In$_{6}$W$_{0.25}$Te$_{0.75}$O$_{12}$ (space group R-3), random alloy by DFT-r2SCAN → energy of mixing -0.1 meV atom⁻¹, interaction parameter of mixing Ω$_{mix}$ -0.008 eV per shared site, density ρ 7.26 g cm⁻³, excess volume relative to Vegard's law 0.0 %
Sr$_{x}$Ca$_{1-x}$V$_{3}$O$_{7}$ (x = 0.875) (space group Pnma), random alloy by r²SCAN+U → energy of mixing 1.1 meV atom⁻¹, interaction parameter of mixing Ω$_{mix}$ 0.116 eV per shared site, net spin moment m$_{s}$ 0.00 Bohr magnetons per atom, density ρ 3.84 g cm⁻³, excess volume relative to Vegard's law -0.3 %
Ni0.875Zn0.125O (space group Fm-3m), random alloy by r²SCAN+U → energy of mixing 2.8 meV atom⁻¹, interaction parameter of mixing Ω$_{mix}$ 0.051 eV per shared site, net spin moment m$_{s}$ 0.00 Bohr magnetons per atom, density ρ 6.80 g cm⁻³, excess volume relative to Vegard's law 0.0 %
B0.967Ru0.033As (space group F-43m), random alloy by DFT-r2SCAN → energy of mixing 39.4 meV atom⁻¹, interaction parameter of mixing Ω$_{mix}$ 2.443 eV per shared site, net spin moment m$_{s}$ 0.02 Bohr magnetons per atom, density ρ 5.29 g cm⁻³, excess volume relative to Vegard's law 0.3 %
CuIn$_{x}$Sc$_{1-x}$O$_{2}$ (x = 0.633) (space group R-3m), random alloy by DFT-r2SCAN → energy of mixing 13.9 meV atom⁻¹, interaction parameter of mixing Ω$_{mix}$ 0.239 eV per shared site, density ρ 5.75 g cm⁻³, excess volume relative to Vegard's law 0.2 %
As$_{2}$S$_{1.875}$Se$_{1.125}$ (space group P2$_{1}$/c), random alloy by r²SCAN+rVV10 → energy of mixing 3.5 meV atom⁻¹, interaction parameter of mixing Ω$_{mix}$ 0.025 eV per shared site, density ρ 4.02 g cm⁻³, excess volume relative to Vegard's law 0.4 %
V$_{x}$Sn$_{1-x}$O$_{2}$ (x = 0.875) (space group Pmma), random alloy by r²SCAN+U (remark: The cell didn't keep the structure that is given, since the atoms of one kind of site moved 0.20 Å together, so its values are those of a distorted form) → energy of mixing 14.2 meV atom⁻¹, interaction parameter of mixing Ω$_{mix}$ 0.388 eV per shared site, net spin moment m$_{s}$ 0.29 Bohr magnetons per atom, density ρ 4.98 g cm⁻³, excess volume relative to Vegard's law 0.4 %
Mo0.5Mn0.5O2 (space group P42/mnm), random alloy by r²SCAN+U → energy of mixing -33.3 meV atom⁻¹, interaction parameter of mixing Ω$_{mix}$ -0.400 eV per shared site, net spin moment m$_{s}$ 0.83 Bohr magnetons per atom, density ρ 5.50 g cm⁻³, excess volume relative to Vegard's law 4.5 %
Fe$_{x}$Al$_{1-x}$Pt$_{3}$ (x = 0.5) (space group Pm-3m), random alloy by DFT-r2SCAN → energy of mixing 0.7 meV atom⁻¹, interaction parameter of mixing Ω$_{mix}$ 0.012 eV per shared site, net spin moment m$_{s}$ 0.00 Bohr magnetons per atom, density ρ 17.71 g cm⁻³, excess volume relative to Vegard's law 0.1 %
Nb$_{x}$Mo$_{1-x}$Pt (x = 0.5) (space group Pmma), random alloy by DFT-r2SCAN → energy of mixing -17.6 meV atom⁻¹, interaction parameter of mixing Ω$_{mix}$ -0.141 eV per shared site, net spin moment m$_{s}$ 0.00 Bohr magnetons per atom, density ρ 15.36 g cm⁻³, excess volume relative to Vegard's law -0.3 %
CoRhMnSn (space group Fm-3m), random alloy by DFT-r2SCAN → energy of mixing -3.9 meV atom⁻¹, interaction parameter of mixing Ω$_{mix}$ -0.031 eV per shared site, net spin moment m$_{s}$ 1.29 Bohr magnetons per atom, density ρ 9.69 g cm⁻³, excess volume relative to Vegard's law 1.2 %
Nb3Se2S2 (space group P63/m), random alloy by DFT-r2SCAN → energy of mixing 9.8 meV atom⁻¹, interaction parameter of mixing Ω$_{mix}$ 0.069 eV per shared site, density ρ 5.73 g cm⁻³, excess volume relative to Vegard's law 0.1 %
Al$_{3.5}$Fe$_{0.5}$C$_{3}$ (space group R-3m), random alloy by DFT-r2SCAN → energy of mixing 69.6 meV atom⁻¹, interaction parameter of mixing Ω$_{mix}$ 1.114 eV per shared site, net spin moment m$_{s}$ 0.00 Bohr magnetons per atom, density ρ 3.27 g cm⁻³, excess volume relative to Vegard's law 2.2 %
Ba(Y$_{x}$La$_{1-x}$)$_{2}$PdO$_{5}$ (x = 0.75) (space group P4/mbm), random alloy by DFT-r2SCAN → energy of mixing 9.6 meV atom⁻¹, interaction parameter of mixing Ω$_{mix}$ 0.230 eV per shared site, density ρ 6.78 g cm⁻³, excess volume relative to Vegard's law 0.2 %
Ga$_{x}$Au$_{1-x}$Sb (x = 0.733) (space group F-43m), random alloy by r²SCAN+rVV10 → energy of mixing 26.5 meV atom⁻¹, interaction parameter of mixing Ω$_{mix}$ 0.271 eV per shared site, density ρ 6.59 g cm⁻³, excess volume relative to Vegard's law -0.1 %
Ni$_{2.167}$Co$_{0.833}$V$_{2}$O$_{8}$ (space group Cmce), random alloy by r²SCAN+U → energy of mixing 0.5 meV atom⁻¹, interaction parameter of mixing Ω$_{mix}$ 0.012 eV per shared site, density ρ 4.81 g cm⁻³, excess volume relative to Vegard's law 0.0 %
Sb$_{x}$Bi$_{1-x}$Te (x = 0.25) (space group P-3m1), random alloy by r²SCAN+rVV10 → energy of mixing 0.5 meV atom⁻¹, interaction parameter of mixing Ω$_{mix}$ 0.005 eV per shared site, density ρ 7.60 g cm⁻³, excess volume relative to Vegard's law 0.3 %
(Y$_{x}$Lu$_{1-x}$)$_{2}$O$_{3}$ (x = 0.75) (space group Ia-3), random alloy by DFT-r2SCAN → energy of mixing 2.3 meV atom⁻¹, interaction parameter of mixing Ω$_{mix}$ 0.031 eV per shared site, density ρ 6.09 g cm⁻³, excess volume relative to Vegard's law 0.0 %
Zr$_{x}$Hf$_{1-x}$Ge$_{2}$ (x = 0.75) (space group Cmcm), random alloy by DFT-r2SCAN → energy of mixing -0.2 meV atom⁻¹, interaction parameter of mixing Ω$_{mix}$ -0.003 eV per shared site, density ρ 7.88 g cm⁻³, excess volume relative to Vegard's law 0.0 %
MgSi$_{x}$Ge$_{1-x}$P$_{2}$ (x = 0.375) (space group I-42d), random alloy by DFT-r2SCAN → energy of mixing 0.8 meV atom⁻¹, interaction parameter of mixing Ω$_{mix}$ 0.013 eV per shared site, density ρ 2.73 g cm⁻³, excess volume relative to Vegard's law 0.0 %
Cu$_{2}$Si$_{0.5}$Ge$_{0.5}$Se$_{3}$ (space group Cc), random alloy by DFT-r2SCAN → energy of mixing 0.4 meV atom⁻¹, interaction parameter of mixing Ω$_{mix}$ 0.009 eV per shared site, density ρ 5.43 g cm⁻³, excess volume relative to Vegard's law 0.0 %
Ta2Ni0.5Si0.5 (space group I4/mcm), random alloy by DFT-r2SCAN → energy of mixing -33.8 meV atom⁻¹, interaction parameter of mixing Ω$_{mix}$ -0.406 eV per shared site, density ρ 14.24 g cm⁻³, excess volume relative to Vegard's law 0.1 %
In$_{x}$Mo$_{1-x}$P (x = 0.625) (space group F-43m), random alloy by r²SCAN+rVV10 (remark: The cell didn't keep the structure that is given, since its atoms lie 0.42 Å (rms) from their sites, so its values are those of a distorted form) → energy of mixing 61.6 meV atom⁻¹, interaction parameter of mixing Ω$_{mix}$ 0.526 eV per shared site, density ρ 5.08 g cm⁻³, excess volume relative to Vegard's law -2.7 %
V$_{0.75}$Fe$_{2.25}$Se$_{4}$ (space group C2/m), random alloy by DFT-r2SCAN → energy of mixing 21.2 meV atom⁻¹, interaction parameter of mixing Ω$_{mix}$ 0.264 eV per shared site, density ρ 5.90 g cm⁻³, excess volume relative to Vegard's law -5.0 %